- LuPtSi (Pnma), (101) surface: r²SCAN surface energy 1.43 J m⁻²
- ScHfMnCo3 (R3m), (20-25) surface: r2SCAN+rVV10 surface energy 2.54 J m⁻²
- Mg4SnSb (P4/mmm), (101) surface, thickness t = 7.8 Å: HSE (remark: doubtful: it includes the strain energy of another functional's geometry) surface energy 0.39 J m⁻²
- La2Pd5Cu5 (Cmmm), (011) surface: r²SCAN surface energy 1.47 J m⁻²
- MgAc2O4 (I4/mmm), (100) surface, thickness t = 9.8 Å: HISS (remark: doubtful: it includes the strain energy of another functional's geometry) surface energy 1.25 J m⁻²
- In2B3Se3 (P-1), (101) surface: r²SCAN (remark: perhaps lowered by a distortion) surface energy 0.12 J m⁻²
- SrLa2O4 (I-42d), (110) surface: r²SCAN surface energy 1.10 J m⁻²
- Nd2BiN (P4/nmm), (001) surface: r2SCAN+rVV10 surface energy 0.48 J m⁻²
- Fe6CoSi (R-3m), (10-11) surface: r²SCAN surface energy 2.39 J m⁻²
- Ba3Lu4O9 (R32), (01-15) surface: r²SCAN surface energy 1.11 J m⁻²
- ordered Hf0.25Zr0.75Ru (R-3m), (10-11) surface, half a plane of Zr termination above Ru, Zr, Ru and Hf: r²SCAN surface energy 2.63 J m⁻²
- Ti7Ni3 (P6_3mc), (10-12) surface, non-spin-polarized: r²SCAN surface energy 2.04 J m⁻²